First-principles data

CHGNet 0.3.0 (machine-learned potential) gives galena (PbS) a cell volume V of 217.2 Å³ and a number of formula units Z of 4.
PET-OMat-S (machine-learned potential) predicts that scheelite SrWO4 (I41/a) has a unit cell volume (24 atoms) of 368.0 Å³ and a volume per atom of 15.33 Å³.
BLYP gives NaIn2Cl3 (Immm) (remark: doubtful: it relaxed to a cell whose proportions differ from the given one's by over 8%) a unit cell volume of 388.6 Å³ and a number of atoms in the cell of 12.
r2SCAN+D3 gives NdPt2 (Fd-3m) a unit-cell volume of 459.8 Å³ and a number of formula units Z of 8.
DFT (PBEsol) predicts that BaZnHgAlGe (C2) has a unit cell volume (10 atoms) of 227.3 Å³ and a volume per atom of 22.73 Å³.
r2SCAN meta-GGA gives Ba9V4Sb2O24 (P-3m1) a unit cell volume (39 atoms) of 640.8 Å³ and a volume per atom of 16.43 Å³.
r2SCAN+D4 predicts that SiH2Br2 (P21/m) has a conventional cell volume of 251.4 Å³ and a number of atoms in the cell of 10.
DFT (PBEsol) predicts that Mg2Cu3S4Te (R3m) has a volume of the unit cell (hexagonal axes) of 612.2 Å³ and a number of atoms in the cell of 30.
r2SCAN meta-GGA predicts that PrAu9Zn3 (C2/m) has a conventional cell volume of 469.0 Å³ and a number of atoms in the cell of 26.
DFT (PBE) predicts that K4Th3O8 (C2/m) has a cell volume (Z = 2) of 609.9 Å³ and a volume per atom of 20.33 Å³.
r2SCAN meta-GGA gives FeAu3Al6 (P3m1) a unit cell volume of 164.4 Å³ and a number of formula units Z of 1.
r2SCAN meta-GGA predicts that HfRhIrPt (Pmmm) has a cell volume (4 atoms) of 61.60 Å³ and a volume per atom of 15.40 Å³.
SevenNet-0 (machine-learned potential) gives LiUFe4P4 (Cmmm) a unit cell volume (Z = 2) of 264.0 Å³.
DFT (PBEsol) gives LaScIn (P4/nmm) a volume of the conventional unit cell of 172.1 Å³ and a number of atoms in the cell of 6.
rev-vdW-DF2 gives orthorhombic InS a unit cell volume of 189.5 Å³, a number of atoms in the cell of 8 and a volume per atom of 23.69 Å³.
B3LYP predicts that spinel CdCr2S4 has a cell volume V (56 atoms) of 1133 Å³.